[PET-OMAD-S (machine-learned potential)] HfTaVN3 (P3m1): volume of the unit cell = 60.77 Å³, number of atoms in the cell = 6, volume per atom = 10.13 Å³
[PBEsol] NbVMo2 (Fm-3m): volume of the unit cell = 242.7 Å³, number of atoms in the cell = 16